When B2 CuY is calculated with PBEsol, harmonic, at constant volume, the harmonic heat capacity at 298 K by PBEsol is 48.6 J/(mol K).